Computed values

Formula, Space group, Functional, Remark, Result
rhombohedral CaAu4Sb2, "R-3m, #166", DFT-PBEsol, -, "unit cell volume (hexagonal axes, Z = 3) 451.5 Å³"
trigonal PdGeTeO6, "P-31c, #163", DFT-r2SCAN, -, cell volume V 205.7 Å³; number of atoms in the cell 18; volume per atom 11.43 Å³
orthorhombic ordered W0.6Mo0.4Si2, "Fmmm, #69", WC, -, unit cell volume 808.0 Å³; number of atoms in the cell 60
BeZn3Te4, I-42m, MACE-MPA-0 (machine-learned potential), -, cell volume V 447.6 Å³; number of atoms in the cell 16
CaRu2GeAs, I4mm, PET-MAD-S 1.6 (machine-learned potential), -, volume of the unit cell (10 atoms) 180.2 Å³
orthorhombic Sm2Mn3Si6, "Amm2, #38", DFT-PBE, -, conventional cell volume 765.2 Å³; number of formula units Z 4
LiO, C2/m, DFT-r2SCAN, -, conventional cell volume 69.89 Å³; number of atoms in the cell 8; volume per atom 8.736 Å³
Mg2HfO4, C2/m, optB88-vdW, -, cell volume 180.0 Å³; number of formula units Z 2; volume per atom 12.86 Å³
dhcp aluminum, "P63/mmc, #194", DFT-PBE, -, unit-cell volume 65.90 Å³; number of atoms in the cell 4
monoclinic Cs2Mn(SeO4)2·6H2O, "P21/c, #14", r²SCAN+U, -, cell volume (62 atoms) 784.3 Å³
triclinic AgCo2F12, "P-1, #2", r²SCAN+U+rVV10, -, volume of the unit cell (Z = 1) 181.2 Å³
cubic WCo4Pt, "F-43m, #216", EAM (force field), -, unit-cell volume (Z = 4) 301.6 Å³; volume per atom 12.57 Å³
rhombohedral Ti3Co4Rh, "R-3m, #166", PET-OMat-S (machine-learned potential), -, "unit cell volume (hexagonal axes, Z = 3) 306.9 Å³"
orthorhombic SrAgZnAl2, "Imm2, #44", AM05, -, unit cell volume (Z = 2) 209.8 Å³
cubic strontium stannate, "Pm-3m, #221", rigid-ion Morse (force field), -, unit cell volume 67.32 Å³; number of atoms in the cell 5; volume per atom 13.46 Å³
tetragonal PtCdIn, "P4/nmm, #129", DFT-r2SCAN, -, unit-cell volume (Z = 2) 131.1 Å³; volume per atom 21.85 Å³
monoclinic Ca2Ru3O8, "C2/m, #12", DFT-r2SCAN, doubtful, unit-cell volume (Z = 2) 321.5 Å³
orthorhombic BiIn2TeO8, "Cmmm, #65", DFT-r2SCAN, -, volume of the unit cell 314.4 Å³; number of atoms in the cell 24
tetragonal LuFeNS, "P4/mmm, #123", DFT-PBEsol, not the ground state, conventional cell volume 55.65 Å³; number of atoms in the cell 4
orthorhombic SrYAgSe3, "Cmcm, #63", DFT-r2SCAN, -, cell volume V 618.9 Å³; number of formula units Z 4; volume per atom 25.79 Å³
trigonal RbKGeF6, "P312, #149", DFT-PBEsol, -, unit-cell volume 171.9 Å³; number of atoms in the cell 9; volume per atom 19.10 Å³
Mg2OsBr6, R-3, r²SCAN+rVV10, -, conventional cell volume (hexagonal axes) 682.0 Å³; number of formula units Z 3
trigonal Sc2O, "P-3m1, #164", DFT-r2SCAN, -, volume of the unit cell (Z = 1) 47.04 Å³
rhombohedral Ba2SeI2, "R-3m, #166", DFT-r2SCAN, -, "conventional cell volume (hexagonal axes, Z = 3) 696.6 Å³"